Cr3GaC2 (P6_3/mmc), +1% uniaxial strain along [11-20] | HSEsol | average DOS within approximately ±0.4 eV of the Fermi level 0.294 states/eV per atom | spin polarization near E_F 29.53 % | largest on-site spin moment 2.142 Bohr magnetons